Simulation summary

According to r2SCAN meta-GGA, tetragonal BaAgZr2F11 (I41/a, tetragonal) has a unit cell volume of 1640 Å³ and a number of atoms in the cell of 120.
At the r²SCAN+rVV10 level, BaPbAu2Se4 (I222) shows a unit cell volume of 467.8 Å³ and a number of formula units Z of 2.
At the GGA-PBEsol level, Zn2Cd3S3Se2 (R3m) shows a unit cell volume (hexagonal axes) of 713.3 Å³ and a number of formula units Z of 3.
At the r2SCAN meta-GGA level, orthorhombic NbW3 (Cmmm, orthorhombic) shows a unit cell volume (Z = 2) of 131.0 Å³.